DFT results

Formula	Symmetry	Method	Result
orthorhombic LuMn2SiN	Cmcm	r2SCAN meta-GGA	conventional cell volume 273.0 Å³; number of atoms in the cell 20; volume per atom 13.65 Å³
orthorhombic Rb4F3Br	Pmmm	SevenNet-l3i5 (machine-learned potential)	volume of the conventional unit cell 234.9 Å³; number of atoms in the cell 8
cubic Ag3NO4	P-43m	WC	cell volume V 101.7 Å³; number of formula units Z 1
monoclinic Th3OsTe2	C2/m	r2SCAN+rVV10	unit-cell volume (Z = 4) 739.0 Å³
orthorhombic LiTiAlGa	Pmm2	DFT (PBEsol)	conventional cell volume 119.0 Å³; number of formula units Z 2; volume per atom 14.87 Å³
BaSrAgBi	F-43m	DFT (PBEsol)	unit cell volume (16 atoms) 531.0 Å³; volume per atom 33.19 Å³
monoclinic silica	C2/m	r2SCAN+rVV10	conventional cell volume (Z = 32) 1611 Å³
hexagonal HfZr2RuN4	P-6m2	r2SCAN+SOC	unit cell volume (Z = 1) 91.65 Å³
tetragonal Rb2PdH4	I4/mmm	HSE06 hybrid DFT	unit cell volume (Z = 2) 304.3 Å³
triclinic Cs3Al3OSe4S	P-1	r2SCAN meta-GGA	unit-cell volume (24 atoms) 792.2 Å³
majindeite (Mg2Mo3O8)	-	r2SCAN+U	unit-cell volume 285.2 Å³; number of atoms in the cell 26
orthorhombic WTi3Si4	Pmm2	DFT (PBE)	cell volume V 119.3 Å³; number of formula units Z 1; volume per atom 14.91 Å³